Simulation summary

Calculations on Tl<sub>2</sub>SeS [Fmmm] with r²SCAN+rVV10 yield a magnetic moment of 0.00 μB per atom.
With isotropic Eliashberg theory in r²SCAN, we obtain for ZnCoNb<sub>4</sub> [P4/mcc] a superconducting temperature by isotropic Eliashberg theory in r2SCAN of 5.3 K.
With r²SCAN+rVV10, we obtain for LiNaTe [F-43m] a density of 3.16 g/cm³, an energy above competing phases of 70 meV/atom and a cohesive energy of 2.85 eV/atom.
With r²SCAN, we obtain for a (100) slab of zinc cobaltite (ZnCo<sub>2</sub>O<sub>4</sub>) [Fd-3m] (no spin) a surface ionization energy of 5.11 eV.
With GGA-PBEsol, we obtain for a (001) slab of MnMgGe [P4/nmm] (12.9 Å film) a surface energy of 0.91 J/m².
With r²SCAN+U, we obtain for Fe<sub>4</sub>MnKCsO<sub>9</sub> [Cmcm] a density of 4.57 g/cm³ and an energy above competing phases of 22 meV/atom.
Calculations on Ga<sub>4</sub>Be<sub>5</sub>B<sub>6</sub>S<sub>20</sub> [I-4] with HSE06, on the structure from HSEsol, of the electrons alone, at long wavelengths yield a refractive index in HSE06 of 2.411 and a birefringence in HSE06 of 0.061.
Calculations on a (221) slab of B2 GaCo [Pm-3m] with r²SCAN yield a surface energy of 1.84 J/m².
Calculations on europium(II) sulfate (EuSO<sub>4</sub>) [I4<sub>1</sub>/a] with r²SCAN+rVV10 yield a calculated gap's slope with the logarithm of the volume of -2.58 eV, a gap's slope with pressure of 28.0 meV per GPa, a calculated least direct gap's slope with the logarithm of the volume of -2.63 eV and a growth of the moments for 1% more volume of 0.00 %.
With r²SCAN, we obtain for Os<sub>3</sub>W<sub>2</sub>Hf<sub>2</sub> [I4/mmm] a magnetic moment of 0.00 μB per atom.
Calculations on NbTaO<sub>5</sub> [Pm] (at 3 GPa) with GGA-PBE yield a calculated band gap of 1.85 eV.
With r²SCAN+rVV10, we obtain for BeNH<sub>2</sub>Br [P222<sub>1</sub>] an exfoliation energy of 12.4 meV/Å².